Simulation summary

formula; symmetry; system; method; remark; result
Hf12.5Al25O62.5 glass; -; Cu interstitial (Cu_i), mean of the individual site values; HSE06 hybrid DFT; "this method failed its lab check; a learned potential made the glass; only 3 of 6 sites gave a value"; "effective correlation energy U (charge +1) 2.82 eV; effective correlation energy U (charge 0) -0.73 eV"
orthorhombic Ga3LaSrO7; Cmm2; missing O atom (v_O), Wyckoff position 4d (0.15, 0, 0.81), growth conditions most favorable for the defect; r²SCAN with HSE06 band edges; further charges may be stable; "formation energy with Fermi level at valence band top (charge +1) -2.02 eV; formation energy with Fermi level at valence band top (charge 0) 0.65 eV"
tetragonal MoZr3; P4/mmm; -; r2SCAN meta-GGA; -; "mean Bader basin volume (Zr) 19.9 Å³; mean Bader basin volume (Mo) 24.0 Å³"
Sr2Ag4SnSb3; P-4m2; -; r²SCAN+rVV10; -; "plasma frequency 3.37 eV; rms Fermi velocity 5.94 ×10⁵ m/s; resistivity times mean free path 27.9 ×10⁻¹⁶ Ω m²; lowest plasma frequency 1.56 eV; highest plasma frequency 3.98 eV; resistivity times mean free path along best axis 20.7 ×10⁻¹⁶ Ω m²"
tetragonal Ru2MoNb5; I4/mmm; -; r2SCAN meta-GGA; -; "unscreened plasma energy of free electrons 5.17 eV; lowest plasmon 10.81 eV; plasmonic quality −ε1/ε2 at 633 nm 0.19; sunlight absorbed by an opaque piece 33 %; daylight through a 10 nm film 10 %; width of hyperbolic range 0.00 eV"
tetragonal GaInCu2Te4; I-4; p-type carriers; HSE06 + SOC; -; "Seebeck coefficient at 900 K (doping 1e+18 per cm³) 586 μV/K; Seebeck coefficient at 900 K (doping 1e+19 per cm³) 396 μV/K; Seebeck coefficient at 900 K (doping 1e+20 per cm³) 211 μV/K; Seebeck coefficient at 900 K (doping 1e+21 per cm³) 84 μV/K"
monoclinic IrSr6Ba; C2/c; -; r2SCAN meta-GGA; metallic, and in good metals electrons carry most of the heat; "bulk over shear modulus 1.66; longitudinal sound speed 2.49 km/s; transverse sound speed 1.44 km/s; mean sound speed 1.59 km/s; Debye temperature 128 K; minimum lattice thermal conductivity 0.22 W/(m K)"
tetragonal Cd4TeSe2S; I-42m; Eu dopant on a Cd site (Eu_Cd), under the most favorable growth conditions for the defect; r²SCAN+rVV10 with HSE06 band edges; -; formation energy with Fermi level in mid gap 1.28 eV
Pb2ZnSSe2; Imm2; -; HSE06 hybrid DFT; -; volume 25 Å³/atom
Sr6YFe(BO3)6; R-3; at 300 K; r²SCAN+U; -; "median free path (heat carriers) 18 nm; median speed (heat carriers) 3.0 km/s; median lifetime (heat carriers) 5.0 ps"
orthoferrite TmFeO3; -; -; RPBE; -; electronic permittivity 10.1
anti-Ruddlesden–Popper Ca4As2O; -; -; r²SCANh; -; formation energy -2.0 eV/atom
hexagonal NiAgS2; P6_3/mmc; +2.25% equibiaxial strain in (0001), other strain components zero; r2SCAN meta-GGA; -; "mean distance to the nearest neighbour 2.328 Å; shortest distance from Ag to its first shell of neighbours 2.390 Å; longest distance from Ag to its first shell of neighbours 2.390 Å"
Au2S; Cmcm; -; r2SCAN meta-GGA; -; "bulk over shear modulus 5.80; longitudinal sound speed 2.84 km/s; transverse sound speed 1.06 km/s; mean sound speed 1.21 km/s; Debye temperature 125 K; minimum lattice thermal conductivity 0.33 W/(m K)"
monoclinic Sn3Pd2Sr; C2/m; -; r2SCAN meta-GGA; -; computed band gap with spin-orbit coupling 0.00 eV
tetragonal InZn2AgS4; I-42m; -; r²SCAN+D3(BJ); -; formation energy -0.8 eV/atom
orthorhombic Fe2TiO5 (iron(III) titanate); Cmcm; (011) facet; r2SCAN meta-GGA; may be polar; surface energy 1.1 J/m2
monoclinic La2N2Te; C2/c; -; r2SCAN meta-GGA; -; "bulk over shear modulus 1.68; longitudinal sound speed 4.45 km/s; transverse sound speed 2.57 km/s; mean sound speed 2.85 km/s; Debye temperature 302 K; minimum lattice thermal conductivity 0.68 W/(m K)"
tetragonal ordered Ga0.5Al0.5Sb; P-4m2; Sb-on-Ga antisite defect (Sb_Ga); r²SCAN+rVV10 with HSE06 band edges; -; "unpaired electrons (charge +2) 0.00; unpaired electrons (charge +1) 1; unpaired electrons (charge 0) 0.00"
Ge3N2; R-3m; -; r2SCAN meta-GGA; "doubtful; without LO-TO splitting"; highest zone-center phonon 568 cm-1
trigonal MoTa2Se4S2; P3m1; -; r²SCAN+rVV10; -; formation energy -0.9 eV/atom
pyrite-type GeN2; Pa-3; N 1s core level, reference: TiN, in space group 225; r2SCAN meta-GGA; -; "binding energy from the valence band top 398.15 eV; binding energy shift 0.98 eV; initial state part of the shift 0.09 eV; screening part of the shift 0.89 eV"
orthorhombic BiCdNa3O; Cmcm; -; r²SCAN+rVV10; -; magnetic moment 0.0 μB/atom
Na2CuP; Cmcm; -; r2SCAN meta-GGA; -; "electron density of states mass 0.44 m_e; effective density of conduction states at 300 K 7.4e+18 per cm³; distance to the next conduction band 0.12 eV; hole mass 0.79 m_e; hole density of states mass 0.93 m_e; effective density of valence states at 300 K 2.2e+19 per cm³"
Li4TeSeO8; P2221; -; MACE-MPA-0+D3(BJ) (machine-learned potential); -; formation energy -1.7 eV/atom
orthorhombic In2NaI3; Immm; -; r²SCAN+rVV10; -; electron effective mass 0.42 m_e
triclinic Al10Sr5Si14O48; P1; -; r²SCAN + SOC; -; "valence spin splitting 0.00 meV; conduction spin splitting 0.00 meV"
rhombohedral Sn2InON3; R-3m; -; r2SCAN meta-GGA; -; computed band gap 0.7 eV
monoclinic VSF3; P2_1/c; -; r²SCAN+U; -; "field gradient Vzz (V) -6.33 ×10²¹ V/m²; field gradient's asymmetry (V) 0.87; quadrupole coupling size (V) 7.96 MHz; highest NQR line (V) 1.57 MHz; field gradient Vzz (S) -25.4 ×10²¹ V/m²; field gradient's asymmetry (S) 0.30"
orthorhombic BiLa3O7; Cmcm; -; r2SCAN meta-GGA; -; "nearest neighbours (Bi–O) 2.09 Å; nearest neighbours (La–O) 2.35 Å"
SrAg3Ga; I4mm; -; r2SCAN meta-GGA; -; "plasma frequency 5.44 eV; rms Fermi velocity 7.65 ×10⁵ m/s; resistivity times mean free path 13.6 ×10⁻¹⁶ Ω m²; lowest plasma frequency 5.27 eV; highest plasma frequency 5.52 eV; resistivity times mean free path along best axis 13.0 ×10⁻¹⁶ Ω m²"
tetragonal Pt5VMg4; P4/mmm; -; r2SCAN meta-GGA; -; resistivity times mean free path along worst axis 28.5 ×10⁻¹⁶ Ω m²